DFT results

| compound | space group | system | theory | ion-clamped dielectric constant within the independent-particle approximation (IPA) |
|---|---|---|---|---|
| Sb2Te2Se | No. 160 | gap: HSE06, wavelength: 589, thickness: 500 | r2SCAN+D4 with independent particles and HSE06's gap | 35.49 |